DFT results

DFT-r2SCAN run on amorphous (HfO2)0.66(SiO2)0.34 (remark: a learned potential made the glass) finished: static dielectric constant = 11.991
DFT-r2SCAN run on Ac3Cu2AlO9 (space group P-3m1) finished: net magnetic moment μ = 0.00 Bohr magnetons per atom
r²SCAN shifted to the HSE06 gap run on KTl2GaF6 (space group Fm-3m) finished: refractive index n (λ → ∞) = 1.68, electronic contribution to the dielectric constant = 2.82, refractive index at a wavelength of 589 nm = 1.70, Abbe number (νd) = 39, direct absorption onset at α = 1 μm⁻¹ = 5.89 eV, theoretical E_onset − Eg = 0.00 eV
r²SCAN0+SOC run on Cd2HgSnS4 (space group Pmm2) finished: theoretical minimum direct band gap = 2.639 eV
DFT-r2SCAN run on VPd5Zn (space group P4/mmm) finished: C11 = 226 GPa, C12 = 113 GPa, C13 = 131 GPa, C33 = 171 GPa, C44 = 88.0 GPa, C66 = 90.0 GPa
r²SCAN+rVV10 run on C14H28N2O12Zn (space group P-1) finished: average Bader volume per N atom = 12.6 Å³, average Bader volume per H atom = 3.5 Å³, average Bader volume per Zn atom = 8.9 Å³, average Bader volume per C atom = 8.8 Å³, average Bader volume per O atom = 17.7 Å³
DFT-r2SCAN run on KY2Ti2O5S2 (space group P4/mmm) finished: number of electrons in occupied 2p states per O atom = 4.9, mean energy of the filled oxygen 2p states measured from the Fermi level = -6.14 eV, number of electrons in occupied 3p states per S atom = 5.0, mean energy of the filled sulfur 3p states measured from the Fermi level = -3.75 eV
r²SCAN+U run on MgCo3MnO8 (space group C2) finished: √⟨u_a²⟩ of Mg at 298 K = 0.109 angstrom, rms displacement u_rms of Mg along [010] at T = 298 K = 0.086 angstrom, u_rms,∥c(Mg, 298 K) = 0.086 angstrom, √⟨u_a²⟩ of Co at 298 K = 0.051 angstrom, rms displacement u_rms of Co along [010] at T = 298 K = 0.050 angstrom, u_rms,∥c(Co, 298 K) = 0.063 angstrom
DFT-r2SCAN run on LaPaN2Te (space group I4mm) finished: average on-site harmonic force constant for lanthanum = 191 N/m, average on-site harmonic force constant for protactinium = 297 N/m, average on-site harmonic force constant for nitrogen = 179 N/m, average on-site harmonic force constant for tellurium = 57 N/m
r²SCAN+rVV10 run on trigonal GaAsO4(01-12) with a trigonal SiO2(01-11) overlayer finished: work of separation per unit area = 2.07 J/m2, shortest interfacial contact distance = 1.60 angstrom, interface dipole (ID) = -1.20 eV
r²SCAN+rVV10 with HSE06 band edges run on hexagonal NbSi2(10-10)/tetragonal MnF2(100) (remark: this method failed a lab check: a barrier's change between two metals on one substrate) finished: electron Schottky barrier = 2.12 eV, hole Schottky barrier = 2.70 eV
r²SCAN+rVV10 run on K3IBr2 (space group P-3m1) finished: E_hull = 5 meV per atom, atomization energy per atom = 3.08 eV/atom, ρ = 2.98 g/cm3, formation energy per atom including spin-orbit coupling = -1.872 eV/atom
r²SCAN+rVV10 run on Ca3GeTe4 (space group Pmn21) finished: me*[010] = 0.21 mₑ, c-axis electron effective mass = 0.21 mₑ, electron effective mass along the a axis = 28 mₑ
SevenNet-0 (machine-learned potential) run on NbV4W5 (space group P4/mmm), (110) surface, 4.4 Å film finished: γ_surf = 3.36 J/m2
r²SCAN with HSE06 band edges run on Ca2Al2O5 (space group Fmmm), interstitial Ca, in the growth that favours it most (remark: further charges may be stable) finished: E_f(q = +2, EF = E_VBM) = -4.37 eV, E_f(q = 0, EF = E_VBM) = 4.71 eV
MACE-MPA-0 (machine-learned potential) run on Fe2Pt3Co2 (space group C2/m) finished: bulk elastic modulus = 214 GPa